Computed values

scandium aluminate perovskite (space group Pnma, orthorhombic); full matrix elements in PBEsol, on HSE06's bands; μn computed using full matrix elements: 4 cm²/(V s)